| Compound | Symmetry | Theory | net magnetization [μ_B/atom] |
|---|---|---|---|
| Zn4MnOS4 | #8 | DFT-r2SCAN | 0.00 |
| chalcopyrite TlAgS2 | - | r²SCAN+rVV10 | 0.00 |
| Sr2Ga | #62 | DFT-r2SCAN | 0.00 |
| Bi4O4TeCl2 | #139 | DFT-r2SCAN | 0.00 |